DFT results

According to r²SCAN+rVV10, Ir1 S1 Sb1 (Pmn2₁, no. 31) has a unit cell volume (6 atoms) of 115.3 Å³.
According to PET-OMat-S (machine-learned potential), In1 Ru2 W1 (Fm3̄m, no. 225) has a unit-cell volume (Z = 4) of 253.0 Å³.
At the r2SCAN level, ramsdellite-type titanium dioxide shows a unit cell volume of 136.0 Å³ and a number of atoms in the cell of 12.
According to LDA, Li1 Pd2 (Fd3̄m, no. 227) has a unit cell volume (24 atoms) of 377.0 Å³.